compound & symmetry & theory & lowest optical phonon at the zone centre (negative if imaginary) [cm⁻¹] \\
\hline
AlBNAs & #160 & rev-vdW-DF2 & 154.4 \\